Within r²SCAN, CaMn2Co5 [P4/nmm] is found to have a conventional cell volume of 251.4 Å³ and a number of atoms in the cell of 16.